Within HSE, rhombohedral Ga₂AlBP₄ (R3m) ((112̄0)-plane biaxial strain: -1.5%) is found to have a calculated band gap Eg of 1.57 eV.
Within r²SCAN, hexagonal HfCrP (P6̄2m) is found to have a calculated band gap Eg of 0.00 eV.
Within HSE, GaAlB2N4 (R3m) (+1% biaxial strain in the (0001) plane) is found to have a calculated band gap Eg of 4.10 eV.
Within HSE, trigonal Cs₂LiScI₆ (P3̄m1) is found to have a calculated band gap Eg of 3.27 eV.
Measurements on Tb4GaSbS9 (Aea2) find a band gap of 2.44 eV (orthorhombic). orthorhombic Tb₄GaSbS₉ (Aea2) (geometry optimized with r2SCAN) was studied in HISS (remark: 4f levels left out), where its calculated band gap Eg equals 3.54 eV.
Within HSE, orthorhombic LiI·H₂O (Pmma) is found to have a calculated band gap Eg of 4.81 eV.
Sr5CaHg4 (P4/mmm) was studied in OFR2, where its calculated band gap Eg equals 0.00 eV.
In experiments on Cu2HgSnSe4 (stannite, I-42m), the band gap is 0.17 eV (300 K, direct). Cu2HgSnSe4 (Pmn21) was studied in HSE, where its calculated band gap Eg equals 0.34 eV.